DFT results

Within DFT (r2SCAN), CaMn3SiGe3O12 [R-3, #148] (remark: not the ground state) is found to have a calculated band gap of 1.11 eV.